* SeO2 (selenious anhydride) (P4_12_12): GGA-PBEsol ω_max(Γ) of the simulation cell 820.2 cm^-1